crystal  symmetry  method  a-axis CTE at room temperature [×10⁻⁶ K⁻¹]  thermal expansion coefficient along the b axis at room temperature [×10⁻⁶ K⁻¹]  linear thermal expansion coefficient along the c axis at room temperature [×10⁻⁶ K⁻¹]
perovskite YGaO3  Pnma, No. 62  r²SCAN  5.2  9.7  9.7
Zr5Sn3B  P63/mcm, No. 193  r²SCAN  7.4  7.4  9.1